- intermetallic V3AgCu in #107: PET-OMat-S (machine-learned potential) conventional cell volume 140.1 Å³, number of formula units Z 2, volume per atom 14.01 Å³
- barium stannate in #74: SCAN conventional cell volume (Z = 4) 281.9 Å³
- SnMoS4 (tin molybdenum sulfide) in #8: SCAN+rVV10 conventional cell volume 247.4 Å³, number of formula units Z 2, volume per atom 20.62 Å³
- Ag2AsCl5 in #2: r²SCAN conventional cell volume (16 atoms) 418.9 Å³
- HfNbC2 (hafnium niobium carbide) in #166: r²SCAN conventional cell volume (hexagonal axes, 12 atoms) 141.8 Å³, volume per atom 11.82 Å³
- HZO in #115: rev-vdW-DF2 conventional cell volume (6 atoms) 67.12 Å³
- Y2ZnFeO6 (yttrium zinc iron oxide) in #14: r2SCAN+U conventional cell volume (20 atoms) 224.6 Å³, volume per atom 11.23 Å³
- Ca4GeS5 in #139: HSE06 conventional cell volume (20 atoms) 451.0 Å³
- intermetallic Nb3Ir2 in #123: PET-OMAD-S (machine-learned potential) conventional cell volume 160.8 Å³, number of atoms in the cell 10, volume per atom 16.08 Å³
- Ag2BiF5 in Pnma: HSE06 conventional cell volume 520.6 Å³, number of formula units Z 4
- tin disulfide in #205: PBEsol conventional cell volume (Z = 4) 250.1 Å³
- Ge2SSb2Te4 in #160: rev-vdW-DF2 conventional cell volume (hexagonal axes, 27 atoms) 784.5 Å³
- CdLuSbTe in #156: HSE06 conventional cell volume (4 atoms) 127.3 Å³, volume per atom 31.83 Å³
- 9R-barium ruthenate in #166: PBE0 conventional cell volume (hexagonal axes, Z = 9) 626.4 Å³, volume per atom 13.92 Å³
- Na4FeAl3O8 in P1: r2SCAN+U conventional cell volume 201.9 Å³, number of formula units Z 1
- SrNi4Si4 (strontium nickel silicide) in #87: r²SCAN conventional cell volume (18 atoms) 267.5 Å³, volume per atom 14.86 Å³